According to r²SCAN, SrHfF₆ (space group Cmme) has a unit-cell volume of 436.2 Å³ and a number of formula units Z of 4. At the r²SCAN level, PtSnO₄ (space group C2/m) shows a unit cell volume of 337.9 Å³ and a number of atoms in the cell of 24. At the r²SCAN level, In₃Si₂₃ (space group Pm3̄n) shows a volume of the conventional unit cell of 1058 Å³ and a number of formula units Z of 2. According to r2SCAN+U+rVV10, MnThI₆ (space group P3̄1m) has a volume of the unit cell (Z = 1) of 337.8 Å³ and a volume per atom of 42.22 Å³. According to r²SCAN, AuSnAs (space group P3m1) has a volume of the conventional unit cell of 65.28 Å³ and a number of formula units Z of 1. At the r2SCAN+rVV10 level, C₁₄H₁₆N₄S₂Si (space group P1̄) shows a conventional cell volume of 762.9 Å³ and a number of atoms in the cell of 74. According to PET-OMAD-S (machine-learned potential), Li₂CN₂ (space group I4/mmm) has a cell volume of 116.4 Å³, a number of atoms in the cell of 10 and a volume per atom of 11.64 Å³. According to PBEsol, ZrNbGe₂Sb₂ (space group P4mm) has a volume of the unit cell of 117.5 Å³, a number of atoms in the cell of 6 and a volume per atom of 19.58 Å³.